Calculations on CsHgSbSe3 in Cmcm with r²SCAN+rVV10 yield a ΔE_f of -0.62 eV/atom.
With GW (G0W0@r²SCAN), we obtain for TlCu2VO4 in P-421c (start: r²SCAN) a calculated E_g of 2.86 eV.
Calculations on LiCu2Al in Fm-3m with r²SCAN, from the optical spectrum yield an intraband plasma frequency of 8.74 eV.
Calculations on In2PAs in P-4m2 with TPSS yield a calculated lowest direct bandgap of 0.262 eV.
Calculations on UMnSbN in P4/nmm (compare: mixture) with PBEsol against the same mixture yield a PBEsol decomposition energy ΔE_decomp (compound minus competing-phase mixture) of 70 meV/atom.
Calculations on KVWBr6 in R3 with r²SCAN+rVV10 yield a ΔE_f of -1.00 eV/atom.
Calculations on CaCd2AsP in P-3m1 with HSEsol yield a calculated direct band gap of 1.20 eV, a calculated density of 5.44 g/cm³ and a decomposition energy (negative if stable) of 4 meV/atom.
With DD-r²SCANH, we obtain for Na3BP2 in R-3c a DD-r2SCANH minimum direct gap minus fundamental gap of 0.24 eV.
With DD-r²SCANH with spin-orbit coupling, we obtain for RbLiWO4 in Cc a DD-r2SCANH minimum direct gap minus fundamental gap of 0.00 eV.
With PBE+D3(BJ), we obtain for an ultrathin sheet of rhombohedral WS2 (4 layers) an electron effective mass m* of 0.62 m₀.
With r²SCAN+rVV10, we obtain for LaSiI in R-3m a mean atomic volume of 30.6 Å^3/atom.
With DFT-r2SCAN, we obtain for LiSbTe2 in R-3m (temperature: 600, doping: 19) a conductivity effective mass m*_c for 10¹⁹ cm⁻³ n-type doping at 600 K of 0.32 m₀, an n-type complexity factor N_v*K* at 600 K and n = 10¹⁹ cm⁻³ of 14.6, an n-type PF_max (best axis, 600 K, τ = 10 fs) of 108.4 μW/(cm K²), a conductivity mass of holes (p = 10¹⁹ cm⁻³, T = 600 K) of 0.53 m₀, a Fermi surface complexity factor at a hole concentration of 10¹⁹ cm⁻³ and 600 K of 6.4 and a maximum p-type power factor along the best axis at 600 K (τ = 10 fs) of 90.1 μW/(cm K²).